Calculated properties

LaTa2Ni9 in R-3m / r²SCAN / Ni 3d electron count per atom (filled states): 8.8 / mean energy of the filled nickel 3d states measured from the Fermi level: -2.18 eV